According to r²SCAN, monoclinic CuZnSe2 (Cm) has a states at the Fermi level of 0.52 per eV per atom.